Calculated properties

Cl6NaPoRb (space group P312, No. 149) | HSE06 | calculated smallest valence-to-conduction band separation at the same k-point 4.60 eV | calculated band gap including spin-orbit coupling 3.21 eV | calculated min. direct gap (incl. SOC) 3.21 eV
AuBiIn (space group P63mc, No. 186) | HSE06 | lowest Γ-point phonon frequency excluding acoustic modes (imaginary reported as negative) 24.20 cm^-1
CCaInLa2 (space group P4/mmm, No. 123) | r²SCAN | Re(ε) at 633 nm 4.6 | dielectric loss factor ε″ at 633 nm wavelength 14
K2Sr2Te3 (space group R-3m, No. 166) | vdW-DF-cx | density 4.08 g/cm^3
BaCl6PuRb (space group P-31c, No. 163) | HSE06 | calculated smallest valence-to-conduction band separation at the same k-point 3.70 eV
Ag3Pd4Sb (space group I4/mmm, No. 139) | r²SCAN | Pd 4d orbital occupancy per atom 9.5 | occupied Pd 4d band center relative to the Fermi level -2.73 eV | Ag 4d orbital occupancy per atom 9.8 | occupied Ag 4d band center relative to the Fermi level -4.53 eV | Sb 5s orbital occupancy per atom 1.6 | occupied Sb 5s band center relative to the Fermi level -10.26 eV
Hf4NbTi3 (space group Pmm2, No. 25) | r²SCAN | hafnium 5d density of states at the Fermi energy per eV per hafnium atom 0.68 | titanium 3d density of states at the Fermi energy per eV per titanium atom 0.93 | niobium 4d density of states at the Fermi energy per eV per niobium atom 0.74
SrLaPd2P2 (space group P-3m1) | r²SCAN | DOS at the Fermi level 0.23 per eV per atom
1T-MnSe2 (space group P-3m1) | r²SCAN+rVV10 | magnetic moment per atom 1.01 μB per atom; vs measured: MnSe2 (P-3m1): saturation moment per atom 1.3 μB (monolayer, film, approximate, MBE-grown on GaSe-seeded GaAs)
tungsten mononitride (space group Cm, No. 8) | r²SCAN | elastic tensor component C46 40.7 GPa
AcS6Sb3 (space group P21/m, No. 11) | r²SCAN+rVV10 | main component Vzz of the EFG tensor at Ac -12.6 ×10²¹ V/m² | Ac quadrupolar asymmetry parameter ηQ 0.22
CeI6Y2 (space group C2/m, No. 12) | r²SCAN+rVV10 | mean Bader effective charge QB of Ce 1.19 e | mean Bader effective charge QB of Y 1.64 e | mean Bader effective charge QB of I -0.74 e
F6GaHgTl (space group P312, No. 149), antisite Tl on the Hg sublattice (Tl(Hg)) | r²SCAN with HSE06 band edges | ε(+1/-1) − Ev 1.77 eV | Ec − ε(+1/-1) 2.13 eV
Al2ZnZr2 (space group C2/m, No. 12) | r²SCAN | DOS at the Fermi level 0.61 per eV per atom
Cs2BaNpO5 (space group Immm) | r²SCAN | magnetic moment per atom 0.00 μB per atom
SSc4Se3 (space group Cmmm, No. 65), Se-site Cl (Cl(Se)) (site 2 of 2), 1 in 12 | PBEsol | DOS near EF (about ±0.4 eV) 0.513 states/eV per atom
AgS8Sc5 (space group F-43m, No. 216), +1% biaxial strain in the (111) plane, other dimensions held | HSE06 | mean NN distance 2.518 Å | minimum distance from Sc to its nearest neighbors 2.480 Å | maximum first-shell Sc–neighbour separation r_max 2.686 Å
CuInLa (space group P-62m, No. 189) | r²SCAN | CIE L* 81 | CIE a* -2 | CIELAB b* 5 | chroma C* 5
bismuth disulfide (space group P21, No. 4), (101) facet, outermost layer S, subsurface Bi | r²SCAN+rVV10 | surface energy γ 0.47 J m-2
C24H26N4O6S2 (space group P-1) | r²SCAN | r2SCAN band gap without spin-orbit coupling 2.01 eV
β-nickel monoaluminide, Ni-site Mo (Mo(Ni)), 1 in 16 | r²SCAN | unit cell dimension a 2.884 Å | average bond length at the dopant site (8 nearest neighbors) 2.557 Å | change in cell volume per atom 2.213 %
O6SnSr4 (space group R-3c, No. 167) | r²SCAN | highest polar longitudinal optical phonon frequency 561 cm^-1
glassy titanium lead oxide (Pb/(Ti+Pb) = 0.39) | r²SCAN+rVV10 (remark: a learned potential made the glass) | minimum thermal conductivity at room temperature (Cahill-Pohl model) 0.68 W/m-K | high-temperature amorphous limit of thermal conductivity (Cahill–Pohl) 0.72 W/m-K | longitudinal acoustic velocity 3.76 km s⁻¹ | transverse sound velocity 1.95 km s⁻¹
GeInSr2 (space group P21/m, No. 11) | r²SCAN | Ge 4p orbital occupancy per atom 3.6 | occupied Ge 4p band center relative to the Fermi level -1.56 eV
beta-NaFeO2-type lithium gallium diselenide | r²SCAN+rVV10 | density 4.22 g/cm^3 | E_compound − E_competing phases -73 meV/atom | cohesive energy 3.55 eV per atom; vs measured: density 4.24 g/cm³ (single crystal, calculated from X-ray cell)
Co2HfMn2Zn (space group Imm2, No. 44), 1 + 1 superlattice | PBEsol (remark: not the ground state) | density 10.47 g/cm^3 | mean NN distance 2.428 Å | unit cell dimension a 4.519 Å | b 4.873 Å | unit cell dimension c 6.791 Å | mean Mn–neighbor distance (6 nearest neighbors) 2.337 Å
inverse spinel Zn2SnO4 (space group Imma), interstitial O | r²SCAN, against HSE06's band edges | donor ionization energy ΔED from the conduction band edge 1.71 eV | acceptor ionisation energy (EA − EV) 2.76 eV | depth of the deepest CTL from the closest band edge 1.11 eV
Ba2H6Ru (space group Fm-3m, No. 225) | r²SCAN | lowest Γ-point phonon frequency excluding acoustic modes (imaginary reported as negative) 100.3 cm^-1
α-Al2O3 (space group R-3c), Ca on Al's site next to a vacancy of Al | r²SCAN (remark: Ca_Al–v_Al(-1) can rearrange into a lower defect; Ca_Al–v_Al can rearrange into a lower defect) | ε(-1/-2) − Ev 1.09 eV
Rh3In3Ga (space group R-3m) | r²SCAN | main component Vzz of the EFG tensor at Rh 2.66 ×10²¹ V/m² | Rh quadrupolar asymmetry parameter ηQ 0.71 | main component Vzz of the EFG tensor at In 16.1 ×10²¹ V/m² | In quadrupolar asymmetry parameter ηQ 0.31 | absolute value of the nuclear quadrupole coupling constant of indium 301 MHz | highest pure quadrupole resonance frequency of indium 49.8 MHz
N4NiTh4 (space group P4/nmm, No. 129), (112) facet, no spin | r²SCAN | surface energy γ 1.34 J m-2
BPd2RhY (space group P4/mmm, No. 123) | r²SCAN | bare Drude plasma energy 3.76 eV | minimum unscreened plasma energy over polarizations 3.62 eV | lowest plasmon frequency 13.45 eV | solar energy absorption of an opaque layer 50 % | visible light transmittance of a 10 nm film 19 % | hyperbolic bandwidth 0.00 eV